Q: What does PBE+D3 give for alpha-SnO in P4/nmm?
A: The conventional cell volume is 73.53 Å³ and the number of formula units Z is 2.